Simulation summary

Formula  Space group  Theory  Quadrupole coupling size (Ga) [MHz]  Highest NQR line (Ga) [MHz]
Ca2GaScSe5  Cmc21  r2SCAN  19.0  10.3